Computed values

According to r2SCAN+U, Ba2CoNbO6 (space group I4/mmm) has an rms displacement of O along c at 298 K of 0.080 Å and a u_rms,⊥c(O, 298 K) of 0.081 Å.

At the r2SCAN+rVV10 with HSE06 band edges level, a cubic LaRh₂(111) contact to foordite SnNb₂O₆(100) (remark: this method failed a lab check: a barrier's change between two metals on one substrate) shows a φ_Bn of 0.30 eV and a φ_Bp of 2.18 eV.

At the r2SCAN level, BaZn₂P₂ (space group P-3m1) shows a barium electric field gradient (V_zz) of -7.95 ×10²¹ V/m², an asymmetry parameter of the electric field gradient at Ba of 0.00, a magnitude of C_Q(Ba) of 45.4 MHz, a highest ν_NQR(Ba) of 22.7 MHz, a zinc electric field gradient (V_zz) of 0.78 ×10²¹ V/m² and an asymmetry parameter of the electric field gradient at Zn of 0.00.

At the r2SCAN+rVV10 level, Mn₃PS₈ (space group R-3m) shows a band-gap shift per unit pressure of -24.3 meV/GPa, a computed dE_g/d ln V of 0.73 eV, a computed a_V (lowest direct gap) of -0.40 eV, a normalized volume derivative of the magnetic moment, (V/M)(dM/dV) of 0.27 and a bulk modulus −V(∂P/∂V) of 29.9 GPa.

According to HSE06 + SOC, LiBaSb (space group P6₃/mmc) has a Seebeck coefficient α at 900 K without doping of -16 uV/K.

At the r2SCAN level, ScCoPtSn (space group F-43m) shows an imaginary part of the interband dielectric function at 0.5 eV of 2.5, an imaginary part of the interband dielectric function at 0.75 eV of 1.7, an imaginary part of the interband dielectric function at 1 eV of 10, an imaginary part of the interband dielectric function at 1.25 eV of 8.8, an imaginary part of the interband dielectric function at 1.5 eV of 18 and an imaginary part of the interband dielectric function at 2 eV of 31.

According to r2SCAN, RaCaF₄ (space group Cmc2₁) has an electronic contribution to the dielectric constant of 2.24.

At the HSE06 level, Ca₄AsCl₅ (space group C2/m) shows a computed energy gap of 2.6 eV.